Calculated properties

compound	symmetry	case	method	remark	result
β-Ga2O3	C2/m	C on O's site next to Zr on Ga's site	r²SCAN	-	(+/−) transition level above the valence band 2.37 eV
Li2GeO3	Cmc21	interstitial O	r2SCAN with HSE06 band edges	-	(2+/+) double donor level above the valence band 0.36 eV; (2+/+) double donor level below the conduction band 5.31 eV; (+/0) donor level above the valence band 1.19 eV; (+/0) donor level below the conduction band 4.48 eV; (0/−) acceptor level above the valence band 3.23 eV; (0/−) acceptor level below the conduction band 2.44 eV
Bi2Si2O7	C2/m	V on Bi's site	HSE	-	(2+/+) double donor level above the valence band 0.15 eV; (2+/+) double donor level below the conduction band 3.33 eV; (+/0) donor level above the valence band 1.03 eV; (+/0) donor level below the conduction band 2.45 eV; (0/−) acceptor level above the valence band 2.54 eV; (0/−) acceptor level below the conduction band 0.94 eV
orthorhombic C19H20O	Cmc2_1	hydrogen monovacancy, at (0.09, 0.03, 0.13) on the 8b Wyckoff position	r2SCAN+rVV10 with HSE06 band edges	-	(+/0) donor level above the valence band 1.07 eV; (+/0) donor level below the conduction band 3.31 eV; (0/−) acceptor level above the valence band 3.64 eV; (0/−) acceptor level below the conduction band 0.74 eV
zinc-blende InP	F-43m	Ce on In's site	r2SCAN+rVV10 with HSE06 band edges	-	(+/0) donor level above the valence band 0.25 eV; (+/0) donor level below the conduction band 1.16 eV
tetragonal LaYZn2As2O2	P4mm	lithium replacing zinc	r2SCAN with HSE06 band edges	-	(0/−) acceptor level above the valence band 0.01 eV; (0/−) acceptor level below the conduction band 1.56 eV
C6H4CsNO3	P21/c	F on O's site, site 4e at 0.14 0.49 0.16	r2SCAN+rVV10 with HSE06 band edges	further charges may be stable	(+/0) donor level above the valence band 1.92 eV; (+/0) donor level below the conduction band 1.86 eV
tetragonal InAlN2	I-42d	silicon replacing aluminum	DD-RSH-CAM	-	(+/0) donor level above the valence band 2.88 eV; (+/0) donor level below the conduction band 0.03 eV
fergusonite YNbO4	C2/c	N on O's site, site 8f at 0.25 0.47 0.2	HSE	-	(3+/2+) triple donor level above the valence band 1.08 eV; (3+/2+) triple donor level below the conduction band 4.16 eV
orthorhombic Ca4MgSi2N6	Fddd	silicon monovacancy	HSE	-	(−/2−) double acceptor level above the valence band 2.13 eV; (−/2−) double acceptor level below the conduction band 1.52 eV; (2−/4−) transition level above the valence band 2.36 eV; (2−/4−) transition level below the conduction band 1.28 eV
sapphire (Al2O3)	-	titanium replacing aluminum paired with carbon replacing aluminum	r²SCAN	C_Al–Ti_Al(-3) has rearranged away from the named sites; C_Al–Ti_Al(-4) has rearranged away from the named sites; the host may rearrange around C_Al–Ti_Al(-4)	(3−/4−) transition level above the valence band 5.72 eV
CuAu-type InGaP2	-	silicon replacing gallium	HSE	-	(+/0) donor level above the valence band 1.75 eV; (+/0) donor level below the conduction band 0.01 eV
cubic Sc2O3	Ia-3	scandium monovacancy paired with magnesium replacing scandium	PBE0	Mg_Sc–v_Sc(+1) can rearrange into a lower defect; the host may rearrange around Mg_Sc–v_Sc(+1)	(+/0) donor level above the valence band 1.22 eV
triclinic Rb3GePSe7	P-1	chlorine replacing selenium, Wyckoff position 2i (0.47, 0.48, 0.7)	r2SCAN+rVV10 with HSE06 band edges	-	(0/−) acceptor level above the valence band 1.32 eV; (0/−) acceptor level below the conduction band 1.18 eV
antifluorite Na2S	-	cerium replacing sodium	r2SCAN with HSE06 band edges	further charges may be stable	(2+/+) double donor level above the valence band 2.50 eV; (2+/+) double donor level below the conduction band 1.03 eV
zircon-type HfSiO4	-	nitrogen replacing oxygen paired with fluorine replacing oxygen	r²SCAN	the host may rearrange around F_O–N_O(-2)	(0/2−) transition level above the valence band 5.08 eV
C16H16O5S	P-1	F on O's site, site 2i at 0.1 0.23 0.45	HSE	further charges may be stable	(+/0) donor level above the valence band 1.19 eV; (+/0) donor level below the conduction band 2.61 eV
orthorhombic RbMoO3(IO3)	Pna2_1	niobium replacing molybdenum	DD-RSH-CAM	-	(0/−) acceptor level above the valence band 2.42 eV; (0/−) acceptor level below the conduction band 2.71 eV
tetragonal Ge3O4	P4_2/mbc	nitrogen replacing oxygen, Wyckoff site 8h, x = 0.1, y = 0.62, z = 0	r2SCAN with HSE06 band edges	further charges may be stable	(0/−) acceptor level above the valence band 0.88 eV; (0/−) acceptor level below the conduction band 2.30 eV
chalcopyrite AgAlSe2	-	selenium monovacancy	HSE	-	(2+/0) transition level above the valence band 0.94 eV; (2+/0) transition level below the conduction band 1.37 eV; (0/−) acceptor level above the valence band 1.98 eV; (0/−) acceptor level below the conduction band 0.32 eV
monoclinic Ba2ZnO3	C2/c	chlorine replacing oxygen, frac. coords [0.18, 0.33, 0.87], Wyckoff symbol 8f	r2SCAN with HSE06 band edges	further charges may be stable	(+/−) transition level above the valence band 3.93 eV; (+/−) transition level below the conduction band 0.48 eV
monoclinic Mg(NH3)2Cl2	C2/m	hydrogen monovacancy, Wyckoff position 8j (0.19, 0.4, 0.86)	r2SCAN+rVV10 with HSE06 band edges	The perfect crystal gains by a distortion that a defect or a carrier set off in another calculation, so it is probably unstable at 0 K, and these numbers are for the undistorted form	(+/0) donor level above the valence band 1.11 eV; (+/0) donor level below the conduction band 5.26 eV; (0/−) acceptor level above the valence band 3.27 eV; (0/−) acceptor level below the conduction band 3.11 eV
orthorhombic Bi2Se3	Pnma	interstitial Bi	HSE	-	(3+/+) transition level above the valence band 1.02 eV; (3+/+) transition level below the conduction band 0.51 eV
monoclinic CuInW2O8	C2/c	tungsten on the indium site	HSE	-	(3+/2+) triple donor level above the valence band 0.03 eV; (3+/2+) triple donor level below the conduction band 1.65 eV; (2+/+) double donor level above the valence band 0.45 eV; (2+/+) double donor level below the conduction band 1.23 eV; (+/0) donor level above the valence band 0.94 eV; (+/0) donor level below the conduction band 0.74 eV
rhombohedral Bi3InTe6	R3m	tellurium monovacancy, 3a site at (0, 0, 0.2)	r2SCAN+rVV10 with HSE06 band edges	further charges may be stable	(2+/0) transition level above the valence band 0.48 eV; (2+/0) transition level below the conduction band 0.01 eV
monoclinic CaAgScS3	P2_1/m	calcium on the scandium site	r2SCAN with HSE06 band edges	-	(0/−) acceptor level above the valence band 0.02 eV; (0/−) acceptor level below the conduction band 1.54 eV
tetragonal Cu2GaBS4	I-4	copper monovacancy, Wyckoff site 2c, atomic coordinates 0, 0.5, 0.25	r2SCAN with HSE06 band edges	-	(0/−) acceptor level above the valence band 0.17 eV; (0/−) acceptor level below the conduction band 2.91 eV
HfZrO4	Pc	hydrogen in an interstitial position paired with a zirconium monovacancy, ordered alloy	r²SCAN	the host may rearrange around v_Zr–H_i(+2); a lower state of v_Zr–H_i(+2) may be missing; the host may rearrange around v_Zr–H_i(+1)	(2+/+) double donor level above the valence band -0.02 eV
rhombohedral Y6WO12	R-3	yttrium self-interstitial	DD-RSH-CAM	further charges may be stable	(3+/2+) triple donor level above the valence band 3.50 eV; (3+/2+) triple donor level below the conduction band 2.29 eV; (2+/+) double donor level above the valence band 4.42 eV
orthorhombic LiInSe2	-	nitrogen replacing selenium, 4a site at (0.08, 0.63, 0.38)	HSE	-	(3+/0) transition level above the valence band 0.34 eV; (3+/0) transition level below the conduction band 2.31 eV; (0/−) acceptor level above the valence band 0.86 eV; (0/−) acceptor level below the conduction band 1.80 eV
amorphous O0.5714In0.1429Ga0.1429Zn0.1429	-	sulfur replacing oxygen, mean across sites	HSE	this method failed its lab check; a learned potential made the glass	(2+/+) double donor level above the valence band 2.37 eV; (2+/+) double donor level below the conduction band 0.32 eV; (+/0) donor level above the valence band 0.74 eV; (+/0) donor level below the conduction band 1.95 eV; (2+/0) transition level above the valence band 1.55 eV; (2+/0) transition level below the conduction band 1.14 eV
fluorite CaF2	-	yttrium replacing calcium paired with oxygen replacing fluorine	PBE0	the host may rearrange around O_F–Y_Ca(-2)	(0/2−) transition level above the valence band 9.75 eV